orthorhombic Sr2AgZn (010) surface (Amm2), thickness t = 4.5 Å
functional: optB88-vdW
remark: doubtful: it includes the strain energy of another functional's geometry
γ_surf: 0.84 J/m^2

rhombohedral Ti3CoBe8 (R3m)
functional: r2SCAN
reflectivity (450 nm): 54 %
reflectivity (550 nm): 56 %
reflectivity (633 nm): 57 %
reflectivity (650 nm): 57 %

hexagonal Zr(0001)/tetragonal AgYTe2(100) junction
functional: r²SCAN+rVV10
remark: this method failed a lab check: work of separation
ideal work of separation (W_sep): 2.01 J/m^2

trigonal LaAg(SeO4)2 (P-3m1)
functional: r²SCAN + SOC
spin splitting ΔEVB: 0.00 meV
valence-band linear Rashba/Dresselhaus spin-splitting coefficient: 0.00 eV Å
conduction band spin-splitting energy: 0.00 meV
conduction-band spin-splitting coefficient α: 0.00 eV Å

monoclinic RbKCrS3 (C2/c)
functional: r²SCAN+rVV10
formation energy relative to the convex hull: 78 meV/atom
crystal binding energy relative to isolated atoms: 3.60 eV atom⁻¹
ρ_calc: 2.87 g/cm³

rhombohedral Ba3CaPdO6 (R-3c)
functional: HSE06
high-frequency dielectric constant: 4.50
refractive index: 2.12
double refraction: 0.038
below-gap reflectance: 0.129
electronic polarisability: 22.8 Å³ per formula unit

triclinic SrHgAs2O7 (010) surface (P-1)
functional: G0W0@r²SCAN, with the vacuum from r²SCAN
EA (G0W0, most stable surface): 4.44 eV
ionisation energy of the most stable surface (G₀W₀): 8.38 eV

tetragonal SrZnF4 (I41/a), at 300 kelvin
functional: r2SCAN
frequency below which phonons contribute 50% of κL: 47 cm-1
frequency below which phonons contribute 90% of κL: 173 cm-1

monoclinic C8H4N4S2 (P21/c)
functional: HSE06
theoretical E_gap: 2.69 eV

cubic BAs, +1.6% axial strain in the [110] direction
functional: GFN1-xTB (tight binding)
min. optical phonon freq. at Γ (imag. as negative): 684.2 cm-1

hexagonal MgTe (P63/m), at 300 kelvin
functional: r²SCAN+rVV10
median heat-carrier speed in the least thermally conductive direction: 1.1 km/s
κ-weighted median phonon lifetime for transport along the least conductive direction: 45 ps

CaIrGe (P4/nmm)
functional: r2SCAN
reflection dip wavelength λ_dip: 410 nm
reflectivity at the dip: 31 %

tetragonal Sr2Pd3Sn4Ge (P-4m2)
functional: r2SCAN
cell volume per atom: 23.8 Å³ per atom

Sr2GaSbO6 (P21/c)
functional: r2SCAN
electron effective mass me* along the b direction: 0.29 m_0
electron effective mass at 6° from the normal to the ab plane: 0.33 m_0
electron effective mass in a direction tilted 6 degrees from the a axis: 0.34 m_0

LaCu (Cmcm)
functional: r2SCAN
formation energy from the elements: -0.15 eV atom⁻¹

orthorhombic Fr2NiSe2 (Immm)
functional: r²SCAN+rVV10
VB1–VB2 splitting: 0.53 eV

hollandite-type RbCr4O8
functional: r²SCAN+DMFT on the frontier bands at 600 K
instantaneous local magnetic moment along one axis from DMFT on the frontier bands: 2.25 μ_B

Cd(0001)/NbN(001) (rock salt type) stack
functional: r²SCAN+rVV10
separation work: 1.16 J/m^2
Wad (capped at 2γ_metal): 0.92 J/m^2
Young contact angle θY: 0 degrees
interlayer distance at the interface: 2.68 Å

Zn(HSO4)2 (P21/c), holes
functional: HSE06 + SOC
Seebeck coefficient at 900 K and a carrier concentration of 1e+18 cm⁻³: 786 uV/K
Seebeck coefficient at 900 K and a carrier concentration of 1e+19 cm⁻³: 588 uV/K
Seebeck coefficient at 900 K and a carrier concentration of 1e+20 cm⁻³: 391 uV/K
Seebeck coefficient at 900 K and a carrier concentration of 1e+21 cm⁻³: 200 uV/K

monoclinic CrSnSe4 (C2/m)
functional: r²SCAN+rVV10
cell volume per atom: 23.4 Å³ per atom

orthorhombic Ga2NP (110) surface (Pmc21), thickness t = 6.1 Å
functional: r²SCAN+D3(BJ)-ATM
surface EA: 3.56 eV

AuGaSe2 (P42/m)
functional: LDA
elastic Debye temperature θD: 112.4 K

HfZrCoCu (Amm2)
functional: r2SCAN
theoretical E_gap: 0.00 eV

orthorhombic CaLaAuSe3 (Cmcm)
functional: r²SCAN+rVV10
Vzz at the Ca nucleus: -1.45 ×10²¹ V/m²
asymmetry parameter of the electric field gradient at Ca: 0.07
unsigned quadrupole coupling constant (QCC) of Ca: 1.43 MHz
maximum calcium nuclear quadrupole resonance (NQR) frequency: 0.307 MHz
Vzz at the La nucleus: 2.08 ×10²¹ V/m²
asymmetry parameter of the electric field gradient at La: 0.43

Ca3ScSe4 (P4/mmm)
functional: r2SCAN
400–700 nm absorption cross section per volume of a sphere in water in the small-particle limit: 1.4 μm²/μm³
700–1350 nm absorption cross section per volume of a sphere in water in the small-particle limit: 14 μm²/μm³

cubic Fe4GaAl3 (Im-3m), double counting: fixed, bands: pbesol, kelvin: 600
functional: PBEsol+DMFT at 600 K with a fixed double counting
magnetic-ion contribution to the states at the poorer edge of the DMFT gap (0 if there is no gap or a wide band sets it): 0.00 %

monoclinic La2ZnMnO6 (P21/c)
functional: r²SCAN+U
root-mean-square displacement of manganese atoms along a at 298 K: 0.056 Å
Mn rms displacement from equilibrium along b, ⟨u_b²⟩^(1/2), at 298 K: 0.056 Å
u_rms,∥c(Mn, 298 K): 0.058 Å
root-mean-square displacement of oxygen atoms along a at 298 K: 0.083 Å
O rms displacement from equilibrium along b, ⟨u_b²⟩^(1/2), at 298 K: 0.088 Å
u_rms,∥c(O, 298 K): 0.085 Å

monoclinic Y6CoSe5 (C2/m)
functional: r2SCAN
D(EF): 0.38 per eV per atom

SrMgV(PO4)2 (P-1), at 300 K
functional: r²SCAN+U
κL: 2.6 W m-1 K-1
kL (no isotope scattering): 2.6 W m-1 K-1
lattice thermal conductivity at a crystallite size of 100 nm: 2.0 W m-1 K-1
lattice thermal diffusivity αL: 1.1 mm²/s
volumetric heat capacity at constant volume: 2.31 MJ/(m³ K)
heat-capacity-weighted relative anharmonic linewidth (% of phonon frequency): 2.6

tetragonal Na2AuPO4 (I-42m)
functional: PBEsol
hole effective mass (harmonic mean over directions): 1.633 m_0

orthorhombic KNaTa2O6 (Amm2)
functional: PBEsol
remark: doubtful
hole effective mass (harmonic mean over directions): 1.529 m_0

orthorhombic Pt5Al3 (Pbam)
functional: r2SCAN
root-mean-square displacement of platinum atoms along a at 298 K: 0.079 Å
Pt rms displacement from equilibrium along b, ⟨u_b²⟩^(1/2), at 298 K: 0.079 Å
u_rms,∥c(Pt, 298 K): 0.069 Å
root-mean-square displacement of aluminum atoms along a at 298 K: 0.084 Å
Al rms displacement from equilibrium along b, ⟨u_b²⟩^(1/2), at 298 K: 0.080 Å
u_rms,∥c(Al, 298 K): 0.078 Å